First-principles data

## C28H30N4NiO8 (space group P-1)
r²SCAN+rVV10 results
V_zz at the Ni nucleus: -4.31 ×10²¹ V/m²
Ni-site field-gradient asymmetry parameter: 0.44
size of the Ni NMR quadrupolar coupling C_Q: 16.9 MHz
highest nuclear quadrupole resonance frequency of nickel: 8.72 MHz

## Sr₃Pd₂Pt₇ (space group No. 166)
DFT (r2SCAN) results
V_zz at the Pd nucleus: -6.46 ×10²¹ V/m²
Pd-site field-gradient asymmetry parameter: 0.00
size of the Pd NMR quadrupolar coupling C_Q: 103 MHz
highest nuclear quadrupole resonance frequency of palladium: 30.9 MHz

## MoPt₉Zn₂ (space group No. 123)
DFT (r2SCAN) results
V_zz at the Mo nucleus: 1.22 ×10²¹ V/m²
Mo-site field-gradient asymmetry parameter: 0.00
size of the Mo NMR quadrupolar coupling C_Q: 0.646 MHz
highest nuclear quadrupole resonance frequency of molybdenum: 0.194 MHz
V_zz at the Zn nucleus: 0.44 ×10²¹ V/m²
Zn-site field-gradient asymmetry parameter: 0.00

## CaFe₂PN (space group No. 63)
DFT (r2SCAN) results
V_zz at the P nucleus: 1.08 ×10²¹ V/m²
P-site field-gradient asymmetry parameter: 0.77
V_zz at the N nucleus: -1.02 ×10²¹ V/m²
N-site field-gradient asymmetry parameter: 0.27
size of the N NMR quadrupolar coupling C_Q: 0.506 MHz
highest nuclear quadrupole resonance frequency of nitrogen: 0.414 MHz

## NiPdAs (space group No. 62)
DFT (r2SCAN) results
V_zz at the Ni nucleus: -2.49 ×10²¹ V/m²
Ni-site field-gradient asymmetry parameter: 0.09
size of the Ni NMR quadrupolar coupling C_Q: 9.76 MHz
highest nuclear quadrupole resonance frequency of nickel: 4.89 MHz
V_zz at the As nucleus: -6.81 ×10²¹ V/m²
As-site field-gradient asymmetry parameter: 0.79

## CdP2O6 (space group P212121)
DFT (r2SCAN) results
V_zz at the Cd nucleus: -10.0 ×10²¹ V/m²
Cd-site field-gradient asymmetry parameter: 0.66

## ZnHfF6 (space group R-3)
DFT (r2SCAN) results
V_zz at the Zn nucleus: -0.26 ×10²¹ V/m²
Zn-site field-gradient asymmetry parameter: 0.00
size of the Zn NMR quadrupolar coupling C_Q: 0.774 MHz
highest nuclear quadrupole resonance frequency of zinc: 0.232 MHz
V_zz at the Hf nucleus: -1.32 ×10²¹ V/m²
Hf-site field-gradient asymmetry parameter: 0.00

## Ruddlesden–Popper Nd₂Ti₂O₅S₂
DFT (r2SCAN) results
V_zz at the Ti nucleus: 2.50 ×10²¹ V/m²
Ti-site field-gradient asymmetry parameter: 0.00
size of the Ti NMR quadrupolar coupling C_Q: 14.9 MHz
highest nuclear quadrupole resonance frequency of titanium: 3.20 MHz
V_zz at the S nucleus: 1.42 ×10²¹ V/m²
S-site field-gradient asymmetry parameter: 0.00

## NaSiBO₄ (space group No. 173)
DFT (r2SCAN) results
V_zz at the Si nucleus: -0.39 ×10²¹ V/m²
Si-site field-gradient asymmetry parameter: 0.69
V_zz at the B nucleus: -0.161 ×10²¹ V/m²
B-site field-gradient asymmetry parameter: 0.30
size of the B NMR quadrupolar coupling C_Q: 0.158 MHz
highest nuclear quadrupole resonance frequency of boron: 0.080 MHz

## Rb₃BP₂ (space group No. 15)
r²SCAN+rVV10 results
V_zz at the B nucleus: -2.92 ×10²¹ V/m²
B-site field-gradient asymmetry parameter: 0.01
size of the B NMR quadrupolar coupling C_Q: 2.86 MHz
highest nuclear quadrupole resonance frequency of boron: 1.43 MHz
V_zz at the P nucleus: -2.09 ×10²¹ V/m²
P-site field-gradient asymmetry parameter: 0.18

## Sc₂Rh₄Ga₃ (space group No. 12)
DFT (r2SCAN) results
V_zz at the Sc nucleus: 2.37 ×10²¹ V/m²
Sc-site field-gradient asymmetry parameter: 0.48
size of the Sc NMR quadrupolar coupling C_Q: 12.6 MHz
highest nuclear quadrupole resonance frequency of scandium: 2.64 MHz

## Sc(HPO₄)(H₂PO₄)·H₂O (space group No. 14)
DFT (r2SCAN) results
V_zz at the Sc nucleus: -2.22 ×10²¹ V/m²
Sc-site field-gradient asymmetry parameter: 0.62
size of the Sc NMR quadrupolar coupling C_Q: 11.8 MHz
highest nuclear quadrupole resonance frequency of scandium: 2.43 MHz